Calculated properties

1. LaYV2O8 in I-4, tetragonal, -1% isotropic strain within the (100) plane: HSE06 hybrid DFT calculated bandgap energy 4.38 eV
2. L12 Ni3Fe in Pm-3m: HSE06 hybrid DFT electronic DOS in a window of about ±0.2 eV centered on the Fermi energy 0.176 states/eV per atom, spin polarisation of the electronic states near the Fermi level 49.92 %, largest on-site spin moment 3.561 Bohr magnetons [experiment: ordered moment = 2.97 μB (Cu3Au type (L1_2), for Fe, 298 K, neutron diffraction and magnetization)]